Q: What does r²SCAN+rVV10 give for monoclinic CaTe₃ [C2/m, #12]?
A: The unit-cell volume (Z = 2) is 277.0 Å³.

Q: What does r2SCAN meta-GGA give for tetragonal SrLaInO₄ [I4mm, #107]?
A: The unit-cell volume (Z = 2) is 214.7 Å³.

Task: estimate the r2SCAN meta-GGA result for tetragonal Cs₂AuSn₂ [I4̄, #82].
Answer: unit-cell volume (20 atoms) 891.6 Å³

Q: What does WC give for Y6SnGeC2 [Fm-3m]?
A: The unit-cell volume is 888.5 Å³ and the number of formula units Z is 4.

Q: What does r2SCAN meta-GGA give for orthorhombic Sc₂NbCo₂ [Immm, #71]?
A: The unit-cell volume (10 atoms) is 168.7 Å³ and the volume per atom is 16.87 Å³.

Task: estimate the HSEsol result for hexagonal CuCdAs [P6₃mc, #186].
Answer: unit-cell volume (Z = 2) 121.4 Å³

Q: What does PET-MAD-S 1.6+D3(BJ) (machine-learned potential) give for monoclinic SnZrS₄ [P2/m, #10]?
A: The unit-cell volume is 138.0 Å³, the number of formula units Z is 1 and the volume per atom is 23.01 Å³.

Task: estimate the rev-vdW-DF2 result for monoclinic ordered GaAs₀.₆Sb₀.₄ [Cm, #8].
Answer: unit-cell volume 524.2 Å³ and number of atoms in the cell 20

Q: What does HSE06 hybrid DFT give for KAlTiO4 [P31c]?
A: The unit-cell volume (14 atoms) is 233.1 Å³.

Q: What does r²SCAN+rVV10 give for monoclinic CdI [C2/m, #12]?
A: The unit-cell volume (Z = 4) is 280.3 Å³ and the volume per atom is 35.04 Å³.

Q: What does WC give for rhombohedral PtCu₆ [R3̄, #148]?
A: The unit-cell volume (hexagonal axes, 21 atoms) is 254.3 Å³.

Q: What does HSE06 hybrid DFT give for cubic NbCo₄Al [F4̄3m, #216]?
A: The unit-cell volume is 281.0 Å³ and the number of formula units Z is 4.